Calculated properties

Calculations on ErMg [Pm-3m] with r²SCAN yield a stiffness matrix element C11 of 59.9 GPa, a stiffness matrix element C12 of 39.2 GPa and a stiffness matrix element C44 of 47.1 GPa.

With r²SCAN, we obtain for PtRu3Ti4 [Pmmm, #47] a stiffness matrix element C44 of 61.4 GPa, a stiffness matrix element C55 of 87.1 GPa and a stiffness matrix element C66 of 85.7 GPa.

With r²SCAN+rVV10, we obtain for C10H8N2O8 [P21/c, #14] a stiffness matrix element C44 of 4.7 GPa, a stiffness matrix element C55 of 11.5 GPa, a stiffness matrix element C66 of 26.1 GPa, a stiffness matrix element C15 of -12.8 GPa, a stiffness matrix element C25 of -7.6 GPa and a stiffness matrix element C35 of -0.1 GPa.

Calculations on Cu5O2(PO4)2 [P-1] with r²SCAN yield a stiffness matrix element C11 of 94.8 GPa, a stiffness matrix element C12 of 62.1 GPa, a stiffness matrix element C13 of 57.0 GPa, a stiffness matrix element C22 of 205 GPa, a stiffness matrix element C23 of 77.7 GPa and a stiffness matrix element C33 of 165 GPa.

Calculations on Ca2IrP2 [C2/m] with r²SCAN yield a stiffness matrix element C44 of 44.2 GPa, a stiffness matrix element C55 of 51.1 GPa, a stiffness matrix element C66 of 38.8 GPa, a stiffness matrix element C15 of -20.5 GPa, a stiffness matrix element C25 of -1.2 GPa and a stiffness matrix element C35 of -11.2 GPa.

Calculations on BaAu2Al [Pnma] with r²SCAN yield a stiffness matrix element C11 of 83.2 GPa, a stiffness matrix element C12 of 46.3 GPa, a stiffness matrix element C13 of 58.6 GPa, a stiffness matrix element C22 of 92.8 GPa, a stiffness matrix element C23 of 36.9 GPa and a stiffness matrix element C33 of 83.5 GPa.

With r²SCAN, we obtain for Rh5Hf3 [Pbam, #55] a stiffness matrix element C44 of 88.9 GPa, a stiffness matrix element C55 of 86.5 GPa and a stiffness matrix element C66 of 52.3 GPa.

With r²SCAN, we obtain for Al8La [I4/mmm, #139] a stiffness matrix element C11 of 99.5 GPa, a stiffness matrix element C12 of 39.6 GPa, a stiffness matrix element C13 of 54.6 GPa, a stiffness matrix element C33 of 93.4 GPa, a stiffness matrix element C44 of 34.1 GPa and a stiffness matrix element C66 of 14.7 GPa.

With r²SCAN, we obtain for Ru5AlSi4 [P4/mmm] a stiffness matrix element C11 of 524 GPa, a stiffness matrix element C12 of 141 GPa, a stiffness matrix element C13 of 140 GPa, a stiffness matrix element C33 of 503 GPa, a stiffness matrix element C44 of 64.4 GPa and a stiffness matrix element C66 of 96.0 GPa.

Calculations on Ta12O29 [C2/m, #12] with r²SCAN yield a stiffness matrix element C46 of 0.4 GPa.

With r²SCAN, we obtain for AlCuPtMg [F-43m, #216] a stiffness matrix element C11 of 166 GPa, a stiffness matrix element C12 of 123 GPa and a stiffness matrix element C44 of 86.6 GPa.

With r²SCAN, we obtain for Al3Ni7La2 [P2/m, #10] a stiffness matrix element C44 of 45.3 GPa, a stiffness matrix element C55 of 40.8 GPa, a stiffness matrix element C66 of 72.2 GPa, a stiffness matrix element C15 of -4.1 GPa, a stiffness matrix element C25 of 6.2 GPa and a stiffness matrix element C35 of -0.5 GPa.

With r²SCAN, we obtain for Rh6CrW [P4/mmm, #123] a stiffness matrix element C11 of 514 GPa, a stiffness matrix element C12 of 101 GPa, a stiffness matrix element C13 of 189 GPa, a stiffness matrix element C33 of 435 GPa, a stiffness matrix element C44 of 201 GPa and a stiffness matrix element C66 of 118 GPa.

With r²SCAN, we obtain for TiHfMg [P4/nmm, #129] a stiffness matrix element C11 of 160 GPa, a stiffness matrix element C12 of 3.6 GPa, a stiffness matrix element C13 of 36.1 GPa, a stiffness matrix element C33 of 124 GPa, a stiffness matrix element C44 of 58.5 GPa and a stiffness matrix element C66 of 9.7 GPa.

Calculations on InAg2Ca2 [C2/c, #15] with r²SCAN yield a stiffness matrix element C11 of 73.9 GPa, a stiffness matrix element C12 of 34.0 GPa, a stiffness matrix element C13 of 40.0 GPa, a stiffness matrix element C22 of 66.5 GPa, a stiffness matrix element C23 of 37.1 GPa and a stiffness matrix element C33 of 69.7 GPa.

With r²SCAN+rVV10, we obtain for Sn5Rb6I6F10 [C2/m, #12] a stiffness matrix element C11 of 26.5 GPa, a stiffness matrix element C12 of 17.0 GPa, a stiffness matrix element C13 of 14.8 GPa, a stiffness matrix element C22 of 37.5 GPa, a stiffness matrix element C23 of 9.9 GPa and a stiffness matrix element C33 of 28.5 GPa.

Calculations on VOBr2 [Immm, #71] with r²SCAN+U+rVV10 yield a stiffness matrix element C11 of 386 GPa, a stiffness matrix element C12 of 10.7 GPa, a stiffness matrix element C13 of 8.0 GPa, a stiffness matrix element C22 of 91.3 GPa, a stiffness matrix element C23 of 17.7 GPa and a stiffness matrix element C33 of 30.0 GPa.

Calculations on MgV2O4 [C2/c] with r²SCAN+U yield a stiffness matrix element C11 of 251 GPa, a stiffness matrix element C12 of 157 GPa, a stiffness matrix element C13 of 149 GPa, a stiffness matrix element C22 of 257 GPa, a stiffness matrix element C23 of 152 GPa and a stiffness matrix element C33 of 251 GPa.

With r²SCAN, we obtain for Ca2Ge7O16 [P-4b2, #117] a stiffness matrix element C11 of 147 GPa, a stiffness matrix element C12 of 130 GPa, a stiffness matrix element C13 of 83.8 GPa, a stiffness matrix element C33 of 232 GPa, a stiffness matrix element C44 of 49.8 GPa and a stiffness matrix element C66 of 49.2 GPa.

Calculations on AlLa2P3 [C2/c, #15] with r²SCAN yield a stiffness matrix element C11 of 88.2 GPa, a stiffness matrix element C12 of 46.3 GPa, a stiffness matrix element C13 of 46.7 GPa, a stiffness matrix element C22 of 141 GPa, a stiffness matrix element C23 of 50.1 GPa and a stiffness matrix element C33 of 145 GPa.

Calculations on C10H12Cu2N10O2 [P21/c] with r²SCAN+rVV10 yield a stiffness matrix element C11 of 29.6 GPa, a stiffness matrix element C12 of 13.8 GPa, a stiffness matrix element C13 of 17.4 GPa, a stiffness matrix element C22 of 21.1 GPa, a stiffness matrix element C23 of 12.5 GPa and a stiffness matrix element C33 of 37.7 GPa.

Calculations on CoNi5 [P-6m2] with r²SCAN yield a stiffness matrix element C11 of 386 GPa, a stiffness matrix element C12 of 161 GPa, a stiffness matrix element C13 of 121 GPa, a stiffness matrix element C33 of 392 GPa and a stiffness matrix element C44 of 67.5 GPa.

With r²SCAN, we obtain for Pd2CoS4 [Imma, #74] a stiffness matrix element C44 of 32.4 GPa, a stiffness matrix element C55 of 36.3 GPa and a stiffness matrix element C66 of 34.0 GPa.

With r²SCAN, we obtain for CrSi [P4/nmm, #129] a stiffness matrix element C11 of 332 GPa, a stiffness matrix element C12 of 173 GPa, a stiffness matrix element C13 of 151 GPa, a stiffness matrix element C33 of 467 GPa, a stiffness matrix element C44 of 211 GPa and a stiffness matrix element C66 of 202 GPa.